Calculated properties

1. rubidium chromium titanium chloride (Rb2CrTiCl6) in C2/m: r²SCAN+U+rVV10 (remark: the magnetic order is undecided) energy by which FM order is favored over the best competing order -111 meV per magnetic atom
2. Mg3SeO6 in R-3: HSE06 calculated minimum direct band gap 4.88 eV